DFT results

| formula | space group | theory | total magnetic moment [μB/formula unit] |
|---|---|---|---|
| orthorhombic Pd3Pb2S2 | Pmmn | r2SCAN | 0.00 |